Simulation summary

Crystal; Space group; Method; Electronic density of states at the Fermi level N(E_F) [per eV per atom]
Zr3Zn4Al2; C2/m; r2SCAN; 0.42
SrScPt; P4/nmm; r2SCAN; 0.98
Mn6Rh5Pt; Cmmm; r2SCAN; 0.49
SrLaPd2In4; Amm2; r2SCAN; 0.50
LaMgPd; P-62m; r2SCAN; 0.72
Sr2Mg5As3N2; I4/mmm; r2SCAN; 0.35
La3Pt4Ga2; C2/m; r2SCAN; 0.58
Sc3Pd2Pt; P-3m1; r2SCAN; 0.61
Ba6Au3O; Cmc2_1; r2SCAN; 0.80
LaRhPdAl2; P4/nmm; r2SCAN; 0.50
Y8CuAg2; Cm; r2SCAN; 0.80
Y5CuSe4; C2/m; r2SCAN; 0.37
BiInS2; R-3m; r²SCAN+rVV10; 0.13
Pd5Cu4Ag; P4/mmm; r2SCAN; 0.54
Ca2Au5Al3; Cmc2_1; r2SCAN; 0.35
Pd8As2Te; C2/m; r2SCAN; 0.39
Th3P4-type Nd3Te4; -; r²SCAN+rVV10; 0.67
NiSe4; P2_1/c; r²SCAN+rVV10; 0.50
Ni10Ga6B; P-31m; r2SCAN; 0.38
Y6PtAg5; Cmmm; r2SCAN; 0.57
VRu2Rh; P4/mmm; r2SCAN; 0.93
NbV2S; Cmcm; r2SCAN; 0.88
Rh6In2C; Fm-3m; r2SCAN; 0.71
Ti3PdC2; P6_3/mmc; r2SCAN; 0.73
Ir3AuBi8; R-3; r²SCAN+rVV10; 0.62
FePd3Au2; Cmmm; r2SCAN; 0.40
ordered Zr0.25Ti0.75Sb; R3; r2SCAN; 0.51
CaHfBi2; R3m; r²SCAN+rVV10; 0.25
GaCr2Te4; Fd-3m; r²SCAN+rVV10; 0.29